Simulation summary

L1₂-ordered Pt3Ag, +1.6% biaxial strain in the (001) plane / DFT-LDA (remark: without LO-TO splitting) / maximum zone-center phonon frequency (no LO-TO splitting) 217 1/cm
TaNiCu2 [P4mm] / HSE06 hybrid DFT (remark: without LO-TO splitting) / maximum zone-center phonon frequency (no LO-TO splitting) 245 1/cm
V2Co3Ni [Cmmm, #65], at 5 GPa / PET-OMat-S (machine-learned potential) (remark: without LO-TO splitting) / maximum zone-center phonon frequency (no LO-TO splitting) 317 1/cm
Co2FeGa [Fm-3m, #225] / r2SCAN meta-GGA (remark: without LO-TO splitting) / maximum zone-center phonon frequency (no LO-TO splitting) 267 1/cm
Sr3Ga3Ge2NbO14 [P321, #150] / r2SCAN meta-GGA (remark: without LO-TO splitting) / maximum zone-center phonon frequency (no LO-TO splitting) 829 1/cm
W5Mo [P4/mmm, #123] / DFT (PBEsol) (remark: without LO-TO splitting) / maximum zone-center phonon frequency (no LO-TO splitting) 242 1/cm
HgGa4P4Se [R3m], -0.75% biaxial strain in the (0001) plane / DFT (PBEsol) (remark: without LO-TO splitting) / maximum zone-center phonon frequency (no LO-TO splitting) 372 1/cm
Sr3SiO5 (tristrontium silicate) [P4/ncc, #130] / r2SCAN meta-GGA (remark: without LO-TO splitting) / maximum zone-center phonon frequency (no LO-TO splitting) 994 1/cm